DFT results

LiCu7Mo3O16(ClO4) (Pm) | r2SCANh | volume of the conventional unit cell 416.6 Å³ | number of formula units Z 1 | volume per atom 13.02 Å³